With HSE12, we obtain for orthorhombic CoFe (space group Amm2) (remark: doubtful: it relaxed to a cell whose proportions differ from the given one's by over 8%) a total magnetic moment of 5.31 μB/formula unit.
With r2SCAN+rVV10, we obtain for orthorhombic AgCsPu₂S₄ (space group Cmcm) a total magnetic moment of 10.0 μB/formula unit.
Calculations on orthorhombic Al₂Er₃Ni₂Si₂ (space group Amm2) with r²SCAN (remark: 4f moments left out) yield a total magnetic moment of 0.00 μB/formula unit.
Calculations on hexagonal As₃Co₆MgP (space group P6̄m2) with GGA-PBE yield a total magnetic moment of 0.00 μB/formula unit.
Calculations on trigonal Fe₅HfS₆ (space group P3̄1m) with r²SCAN (remark: not the ground state) yield a total magnetic moment of 6.0 μB/formula unit.
With GGA-PBE, we obtain for hexagonal AuGeSc (space group P6₃/mmc) a total magnetic moment of 0.00 μB/formula unit.
With r2SCAN+U, we obtain for orthorhombic CrF₃Ir₂MnO₅ (space group Pmn2₁) a total magnetic moment of 0.00 μB/formula unit.
Calculations on NiNb4Se8 (space group P63/mmc) with r²SCAN yield a total magnetic moment of 1.74 μB/formula unit.
With PBE+U, we obtain for LiCoNiF6 (space group P42nm) a total magnetic moment of 0.00 μB/formula unit.
Calculations on tetragonal In₄Mn₃PbSr₂ (space group P4̄m2) with GGA-PBE (remark: another spin order may be lower) yield a total magnetic moment of 4.1 μB/formula unit.
Calculations on orthorhombic Ag₃F₂O (space group Pnma) with r²SCAN yield a total magnetic moment of 0.00 μB/formula unit.
With r2SCAN+D3(BJ), we obtain for tetragonal distrontium iridium tetroxide (space group I4/mmm) a total magnetic moment of 0.90 μB/formula unit.